Calculated properties

* W(S0.7425Te0.2575)2 (space group R3m, no. 160), substitutionally disordered alloy: HSE06 band gap from the valence band maximum to the conduction band edge near k = (0.33, 0.33, 0.5) 1.66 eV, band gap from the valence band maximum to the conduction band edge near k = (0.33, 0.33, 0) 1.70 eV
* GeSnS (50% Ge) (space group Pnma, no. 62), substitutionally disordered alloy: HSE06 band gap to the lowest conduction state at the zone centre (Γ) 1.65 eV, band gap from the valence band maximum to the conduction band edge near k = (0, 0.48, 0.09) 1.69 eV, band gap from the valence band maximum to the conduction band edge near k = (0, 0.38, 0.22) 1.70 eV